Computed values

1. Te2Se, sheet, two layers, parallel, Te over Se: r²SCAN+D3(BJ) bilayer E_bind per unit area 0.206 J/m²